Simulation summary

Calculations on AuSbTe [C2/m] with r2SCAN+D4 yield a unit-cell volume (Z = 4) of 311.9 Å³.
Calculations on IF [P21/c] with rVV10 yield a conventional cell volume of 401.9 Å³ and a number of atoms in the cell of 16.
With PBE, we obtain for Ba2HfPbO6 [P4/mmm] a conventional cell volume of 155.7 Å³ and a number of atoms in the cell of 10.
With rVV10, we obtain for orthorhombic Tl3PS4 [#62] a cell volume V (32 atoms) of 880.0 Å³ and a volume per atom of 27.50 Å³.